Computed values

crystal  symmetry  theory  result
CoFeY  Imma  DFT-r2SCAN  energy above hull 72 meV/atom; cohesive energy 4.58 eV/atom; states at Fermi level 0.51 per eV per atom; unenhanced Sommerfeld coefficient 3.57 mJ/(mol K²); density 7.00 g/cm³
TiCuAuAl  F-43m  DFT-r2SCAN  energy above hull 46 meV/atom; cohesive energy 4.28 eV/atom; states at Fermi level 0.46 per eV per atom; unenhanced Sommerfeld coefficient 4.32 mJ/(mol K²); density 9.26 g/cm³; formation energy with spin-orbit coupling -0.409 eV/atom
Ag2Ga2La5  Cmce  DFT-r2SCAN  energy above hull 50 meV/atom; cohesive energy 3.85 eV/atom; states at Fermi level 1.16 per eV per atom; unenhanced Sommerfeld coefficient 24.66 mJ/(mol K²); density 6.53 g/cm³
As7Fe12Zr2  Pm  DFT-r2SCAN  energy above hull 76 meV/atom; cohesive energy 4.40 eV/atom; states at Fermi level 0.44 per eV per atom; unenhanced Sommerfeld coefficient 21.6 mJ/(mol K²); density 7.65 g/cm³
La8RhPd2  C2/m  DFT-r2SCAN  energy above hull 36 meV/atom; cohesive energy 4.56 eV/atom; states at Fermi level 0.93 per eV per atom; unenhanced Sommerfeld coefficient 24.1 mJ/(mol K²); density 6.61 g/cm³
CaMg2Sr8  C2/m  DFT-r2SCAN  energy above hull 57 meV/atom; cohesive energy 1.78 eV/atom; states at Fermi level 0.96 per eV per atom; unenhanced Sommerfeld coefficient 24.8 mJ/(mol K²); density 2.48 g/cm³
BeCs2S4V  Fddd  r2SCAN+rVV10  energy above hull 46 meV/atom; cohesive energy 4.18 eV/atom; states at Fermi level 0.36 per eV per atom; unenhanced Sommerfeld coefficient 6.80 mJ/(mol K²); density 3.31 g/cm³
Sn4Ti3Y2  Pnma  DFT-r2SCAN  energy above hull 0.0 meV/atom; cohesive energy 4.55 eV/atom; states at Fermi level 0.54 per eV per atom; unenhanced Sommerfeld coefficient 11.43 mJ/(mol K²); density 6.49 g/cm³; formation energy with spin-orbit coupling -0.629 eV/atom
Bi2P2PdPt7  I4/mmm  DFT-r2SCAN  energy above hull 24 meV/atom; cohesive energy 4.94 eV/atom; states at Fermi level 0.52 per eV per atom; unenhanced Sommerfeld coefficient 14.9 mJ/(mol K²); density 14.37 g/cm³; formation energy with spin-orbit coupling -0.294 eV/atom
ordered Ta0.75Nb0.25V2  P3m1  DFT-r2SCAN  energy above hull 0.0 meV/atom; cohesive energy 5.76 eV/atom; states at Fermi level 0.80 per eV per atom; unenhanced Sommerfeld coefficient 5.64 mJ/(mol K²); density 9.66 g/cm³; formation energy with spin-orbit coupling -0.120 eV/atom
BaAg5In  I-4m2  DFT-r2SCAN  energy above hull 27 meV/atom; cohesive energy 2.87 eV/atom; states at Fermi level 0.31 per eV per atom; unenhanced Sommerfeld coefficient 5.18 mJ/(mol K²); density 8.56 g/cm³
Pd4TaZr  Cmmm  DFT-r2SCAN  energy above hull 63 meV/atom; cohesive energy 5.63 eV/atom; states at Fermi level 0.33 per eV per atom; unenhanced Sommerfeld coefficient 4.62 mJ/(mol K²); density 11.75 g/cm³; formation energy with spin-orbit coupling -0.626 eV/atom
Y4PtGa3  Imm2  DFT-r2SCAN  energy above hull 20 meV/atom; cohesive energy 4.73 eV/atom; states at Fermi level 0.57 per eV per atom; unenhanced Sommerfeld coefficient 10.64 mJ/(mol K²); density 6.73 g/cm³; formation energy with spin-orbit coupling -0.888 eV/atom
Al3Au2Ti3  Pmmm  DFT-r2SCAN  energy above hull 12 meV/atom; cohesive energy 4.48 eV/atom; states at Fermi level 0.39 per eV per atom; unenhanced Sommerfeld coefficient 7.36 mJ/(mol K²); density 7.99 g/cm³; formation energy with spin-orbit coupling -0.545 eV/atom
Ga2SiTi3Zr3  P-62m  DFT-r2SCAN  energy above hull 0.0 meV/atom; cohesive energy 5.25 eV/atom; states at Fermi level 0.84 per eV per atom; unenhanced Sommerfeld coefficient 17.82 mJ/(mol K²); density 5.91 g/cm³
AlNiRhZr  F-43m  DFT-r2SCAN  energy above hull 57 meV/atom; cohesive energy 5.63 eV/atom; states at Fermi level 0.22 per eV per atom; unenhanced Sommerfeld coefficient 2.08 mJ/(mol K²); density 7.76 g/cm³
CrN2W  Amm2  DFT-r2SCAN  energy above hull 46 meV/atom; cohesive energy 5.88 eV/atom; states at Fermi level 0.02 per eV per atom; unenhanced Sommerfeld coefficient 0.20 mJ/(mol K²); density 10.77 g/cm³; formation energy with spin-orbit coupling -0.608 eV/atom
SrGa2AlGe  Imm2  DFT-r2SCAN  energy above hull 106 meV/atom; cohesive energy 3.37 eV/atom; states at Fermi level 0.31 per eV per atom; unenhanced Sommerfeld coefficient 3.65 mJ/(mol K²); density 5.06 g/cm³
NpRu2Si2  I4/mmm  DFT-r2SCAN  energy above hull 0.0 meV/atom; cohesive energy 6.12 eV/atom; states at Fermi level 0.50 per eV per atom; unenhanced Sommerfeld coefficient 5.90 mJ/(mol K²); density 9.78 g/cm³; formation energy with spin-orbit coupling -0.846 eV/atom
CrHfP  P-62m  DFT-r2SCAN  energy above hull 59 meV/atom; cohesive energy 5.31 eV/atom; states at Fermi level 0.47 per eV per atom; unenhanced Sommerfeld coefficient 3.33 mJ/(mol K²); density 9.81 g/cm³; formation energy with spin-orbit coupling -0.900 eV/atom
Al2Ba2Ge2Sr  Immm  DFT-r2SCAN  energy above hull 3 meV/atom; cohesive energy 3.56 eV/atom; states at Fermi level 0.31 per eV per atom; unenhanced Sommerfeld coefficient 5.11 mJ/(mol K²); density 4.33 g/cm³
AuGeSb2  I-42d  r2SCAN+rVV10  energy above hull 130 meV/atom; cohesive energy 3.28 eV/atom; states at Fermi level 0.42 per eV per atom; unenhanced Sommerfeld coefficient 3.96 mJ/(mol K²); density 7.37 g/cm³; formation energy with spin-orbit coupling 0.083 eV/atom
Mn2MoPt9  P4/mmm  DFT-r2SCAN  energy above hull 8 meV/atom; cohesive energy 5.71 eV/atom; states at Fermi level 0.70 per eV per atom; unenhanced Sommerfeld coefficient 19.9 mJ/(mol K²); density 17.99 g/cm³; formation energy with spin-orbit coupling -0.422 eV/atom
Al2NiPt  P4/mmm  DFT-r2SCAN  energy above hull 73 meV/atom; cohesive energy 5.20 eV/atom; states at Fermi level 0.40 per eV per atom; unenhanced Sommerfeld coefficient 3.80 mJ/(mol K²); density 9.68 g/cm³; formation energy with spin-orbit coupling -0.806 eV/atom
Co2Sc3Si2  Pbcm  DFT-r2SCAN  energy above hull 42 meV/atom; cohesive energy 5.07 eV/atom; states at Fermi level 0.66 per eV per atom; unenhanced Sommerfeld coefficient 10.92 mJ/(mol K²); density 4.56 g/cm³
Nb4PdSe8  P6_3/mmc  DFT-r2SCAN  energy above hull 0.0 meV/atom; cohesive energy 4.79 eV/atom; states at Fermi level 0.66 per eV per atom; unenhanced Sommerfeld coefficient 20.3 mJ/(mol K²); density 6.74 g/cm³
Cu8P  I4/mmm  DFT-r2SCAN  energy above hull 46 meV/atom; cohesive energy 3.83 eV/atom; states at Fermi level 0.31 per eV per atom; unenhanced Sommerfeld coefficient 6.48 mJ/(mol K²); density 8.60 g/cm³
B6MnSc2  Pbam  DFT-r2SCAN  energy above hull 0.0 meV/atom; cohesive energy 6.18 eV/atom; states at Fermi level 0.14 per eV per atom; unenhanced Sommerfeld coefficient 2.88 mJ/(mol K²); density 4.24 g/cm³
Ge2Ni2Y3  Immm  DFT-r2SCAN  energy above hull 43 meV/atom; cohesive energy 4.96 eV/atom; states at Fermi level 0.68 per eV per atom; unenhanced Sommerfeld coefficient 11.13 mJ/(mol K²); density 6.11 g/cm³
AlLaMgNi  Amm2  DFT-r2SCAN  energy above hull 34 meV/atom; cohesive energy 3.87 eV/atom; states at Fermi level 0.43 per eV per atom; unenhanced Sommerfeld coefficient 4.08 mJ/(mol K²); density 5.05 g/cm³
Laves phase Cu3Mg2Si  -  DFT-r2SCAN  energy above hull 0.0 meV/atom; cohesive energy 3.54 eV/atom; states at Fermi level 0.21 per eV per atom; unenhanced Sommerfeld coefficient 2.88 mJ/(mol K²); density 5.29 g/cm³
Ba3Zn2Si4  C2/m  DFT-r2SCAN  energy above hull 0.0 meV/atom; cohesive energy 3.58 eV/atom; states at Fermi level 0.24 per eV per atom; unenhanced Sommerfeld coefficient 5.04 mJ/(mol K²); density 4.61 g/cm³